Computed values

Compound	Symmetry	Functional	Result
InGa3As2Sb2	Cm	HSE06	unit cell volume 434.9 Å³; number of atoms in the cell 16; volume per atom 27.18 Å³
FeCuO3	R-3	optPBE-vdW	unit cell volume (hexagonal axes, Z = 6) 291.4 Å³
Sr$_{2}$PdH$_{4}$	I4/mmm	PET-MAD-S 1.6 (machine-learned potential)	unit cell volume 207.7 Å³; number of formula units Z 2
Cd$_{2}$TaN$_{3}$	C2/m	PET-OMAD-S (machine-learned potential)	unit cell volume (Z = 4) 296.1 Å³
La$_{2}$TaNbSe$_{8}$	C2	r2SCAN	unit cell volume 645.6 Å³; number of formula units Z 2
Rh4Fe	R-3m	PET-OMat-S (machine-learned potential)	unit cell volume (hexagonal axes, Z = 3) 205.4 Å³; volume per atom 13.69 Å³
CdTiO$_{3}$	Pnma	r2SCAN	unit cell volume 219.5 Å³; number of atoms in the cell 20; volume per atom 10.98 Å³
Ca$_{2}$TiNbSe$_{6}$	P$\bar{3}$m1	PET-OMAD-S (machine-learned potential)	unit cell volume 236.1 Å³; number of atoms in the cell 10